| compound | symmetry | theory | result |
|---|---|---|---|
| Ti3Ag4 | I4/mmm | r²SCAN | energy above hull (E_hull) 53 meV/atom; E_coh per atom 3.64 eV per atom; electronic density of states at the Fermi level N(EF) 0.43 per eV per atom; γ_band 7.00 mJ/(mol K²); D_calc 8.08 g/cc |
| IrSi2 | Cmce | r²SCAN | energy above hull (E_hull) 73 meV/atom; E_coh per atom 6.01 eV per atom; electronic density of states at the Fermi level N(EF) 0.16 per eV per atom; γ_band 1.14 mJ/(mol K²); D_calc 9.36 g/cc; formation energy with SOC -0.507 eV per atom |
| monoclinic silver chromium sulfide AgCr₂S₄ | C2/m | r²SCAN | energy above hull (E_hull) 47 meV/atom; E_coh per atom 3.85 eV per atom; electronic density of states at the Fermi level N(EF) 0.40 per eV per atom; γ_band 6.51 mJ/(mol K²); D_calc 4.39 g/cc |
| tetragonal Pd-Pt compound PdPt₅ | P4/mmm | r²SCAN | energy above hull (E_hull) 13 meV/atom; E_coh per atom 5.42 eV per atom; electronic density of states at the Fermi level N(EF) 1.69 per eV per atom; γ_band 23.82 mJ/(mol K²); D_calc 19.66 g/cc; formation energy with SOC -0.008 eV per atom |
| orthorhombic Rh-Pd-Cu compound RhPd₁₄Cu | Amm2 | r²SCAN | energy above hull (E_hull) 33 meV/atom; E_coh per atom 4.15 eV per atom; electronic density of states at the Fermi level N(EF) 1.10 per eV per atom; γ_band 41.3 mJ/(mol K²); D_calc 11.65 g/cc |
| orthorhombic La-Ru-Zn compound La₃Ru₃Zn₈ | Immm | r²SCAN | energy above hull (E_hull) 72 meV/atom; E_coh per atom 3.31 eV per atom; electronic density of states at the Fermi level N(EF) 0.51 per eV per atom; γ_band 16.8 mJ/(mol K²); D_calc 7.75 g/cc |
| orthorhombic Y-Pd-In compound YPdIn₃ | Pnma | r²SCAN | energy above hull (E_hull) 52 meV/atom; E_coh per atom 3.69 eV per atom; electronic density of states at the Fermi level N(EF) 0.40 per eV per atom; γ_band 4.75 mJ/(mol K²); D_calc 7.82 g/cc |
| monoclinic rubidium thallium uranium sulfide Rb₃Tl₂US₆ | C2/m | r2SCAN+rVV10 | energy above hull (E_hull) 60 meV/atom; E_coh per atom 3.78 eV per atom; electronic density of states at the Fermi level N(EF) 0.24 per eV per atom; γ_band 6.8 mJ/(mol K²); D_calc 5.28 g/cc; formation energy with SOC -1.131 eV per atom |